Computed values

Calculations on AlSb (aluminium antimonide) with DFT-r2SCAN yield a unit cell volume (8 atoms) of 235.7 Å³.
Calculations on CsRbCaBr4 (I4mm) with r2SCAN+rVV10 yield a cell volume V (Z = 2) of 548.8 Å³.